DFT results

C17H18Br2N2O (space group C2/c, monoclinic) was studied in HSE, where its calculated band-gap energy equals 2.90 eV.

Al2GeTe (space group I-42d, tetragonal) was studied in PBEsol+D3(BJ)+SOC, where its calculated band-gap energy equals 0.80 eV.

Y3RhSe2 (space group Immm, orthorhombic) was studied in r²SCAN, where its fractional change in magnetic moment per fractional change in volume equals 1.10 and its hydrostatic bulk modulus equals 75.7 GPa.

Within r²SCAN, PrPdZn (space group P-62m, hexagonal) is found to have an average formation energy E_f for a vacancy set of 1.34 eV.

Substitutional F on the S site (F_S) in BaAgScS3 (space group Pnma, orthorhombic) (Wyckoff position 4c at (0.41, 0.25, 0.07)) was studied in r2SCAN with HSE06 band edges, where its transition level ε(+1/0) measured from the VBM equals 1.84 eV and its transition level ε(+1/0) measured down from the CBM equals 0.04 eV.

P-type transport in Cs2Pd3Se4 (space group Fmmm, orthorhombic) was studied in HSE06 + spin-orbit coupling, where its Seebeck coefficient at 300 K and a carrier concentration of 1e+18 cm⁻³ equals 620 μV K⁻¹, its Seebeck coefficient at 300 K and a carrier concentration of 1e+19 cm⁻³ equals 422 μV K⁻¹, its Seebeck coefficient at 300 K and a carrier concentration of 1e+20 cm⁻³ equals 231 μV K⁻¹ and its Seebeck coefficient at 300 K and a carrier concentration of 1e+21 cm⁻³ equals 69 μV K⁻¹.

Within r²SCAN, SrPdAg (space group Cmcm, orthorhombic) is found to have a ΔHf of -0.44 eV/atom.

CaY2ZrO6 (space group R3, rhombohedral) (for T = 300 K) was studied in r²SCAN, where its median free path ℓ of the phonons that carry heat equals 88 nm, its median speed of heat-carrying phonons equals 3.5 km s⁻¹ and its median relaxation time of heat-carrying phonons equals 19 ps.

C15H15BrO3 (space group P21) was studied in r2SCAN+rVV10, where its formation energy relative to the convex hull equals 192 meV/atom, its cohesion energy equals 4.93 eV/atom and its crystal density equals 1.65 g/cc.

A neutral Mo vacancy (V_Mo) in MoPtNi2 (space group I4/mmm, tetragonal) (32 atoms/cell) was studied in optB88-vdW, where its density of electronic states g(E) within roughly 0.4 eV on either side of the Fermi level equals 0.884 states/eV per atom.

Within r²SCAN, MgTaNbO6 (space group P-31c) is found to have a shear modulus μ of 69.7 GPa, an elastic modulus (E) of 179 GPa, a Poisson's ratio (μ) of 0.28, a crystal density of 6.25 g/cc, a hydrostatic bulk modulus of 125 GPa and an A^U of 0.77.

Within r2SCAN+rVV10, Cs4Cu3AuTe14Se2 (space group P1, triclinic) is found to have a crystal density of 5.77 g/cc, a decomposition energy ΔEd (compound minus competing phases) of 27 meV/atom and a cohesion energy of 2.92 eV/atom.